Formula  Space group  Theory  Result
C18H16N2O4  P-1  DFT-LDA  calculated band gap 2.54 eV
Na-Mn-Bi compound NaMnBi  P4/nmm  r2SCAN+rVV10  energy above hull 0.0 meV/atom; cohesive energy 2.72 eV/atom; density 6.18 g/cm³; formation energy with spin-orbit coupling -0.314 eV/atom